Simulation summary

Crystal & Space group & Method & Remark & Result \\
\hline
Li14Mn2O9 & P-3, no. 147 & HSE06 hybrid DFT & another spin order may be lower & total spin moment per formula unit 10.0 μB \\
Sr3Ca2YAlSn5O18 & P3, no. 143 & HSE06 hybrid DFT & - & net magnetic moment 0.00 μB per formula unit \\
MgNiTi3O8 & R-3m, no. 166 & r2SCAN+U & - & magnetic moment per formula unit 0.00 μB \\
CdCoPu2O8 & Cmmm & r2SCAN+U & - & total spin moment 0.00 μB per formula unit \\
V2MnGa & Immm, no. 71 & r2SCAN meta-GGA & - & total spin moment 0.00 μB per formula unit \\
Ge2O3 & R-3, no. 148 & r2SCAN meta-GGA & - & net magnetic moment 0.00 μB per formula unit \\
CeMgSn & Pnma, no. 62 & DFT (PBEsol) & - & net magnetic moment 1.25 μB per formula unit \\
VFe2B4 & Immm, no. 71 & DFT (PBEsol) & other calculations of this phase find no net moment & magnetic moment 2.24 μB/formula unit \\
YMoSe3 & C2/m & r2SCAN+rVV10 & - & total magnetic moment 0.00 μB/formula unit \\
Ca2TiF6 & P-1, no. 2 & r2SCAN meta-GGA & the magnetic order is undecided & total spin moment 0.40 μB per formula unit \\
Ti2CoAl5 & P4/mmm, no. 123 & DFT (PBEsol) & another spin order may be lower & magnetic moment 0.89 μB per formula unit \\
NiCoIr2O6 & P2_1/m, no. 11 & r2SCAN+U & - & total magnetic moment 0.00 μB/formula unit \\
Y3MnAl3SiGe & P-6, no. 174 & HSE06 hybrid DFT & another spin order may be lower & net magnetic moment 3.05 μB per formula unit \\
WFeRu6 & P4/mmm & r2SCAN meta-GGA & not the ground state & magnetic moment per formula unit 0.00 μB \\
Co4GeB & Pnma, no. 62 & r2SCAN meta-GGA & the magnetic order is undecided & M_tot 0.00 μB per formula unit \\
Fe3Co8Pd2 & C2/m, no. 12 & SCAN+rVV10 & another spin order may be lower & total magnetic moment 23.57 μB per formula unit \\